First-principles data

HSE06 hybrid DFT gives the Ni 2p3/2 core level of NiSi2 (Fm-3m) a binding energy from the Fermi level of 852.51 eV.

r2SCAN meta-GGA predicts that Si 2p core-level photoemission in FeSi-type MnSi (reference: silicon, in space group 227) has a binding energy from the Fermi level of 99.19 eV, a binding energy shift of 0.40 eV, an initial state part of the shift of 0.60 eV and a screening part of the shift of -0.19 eV.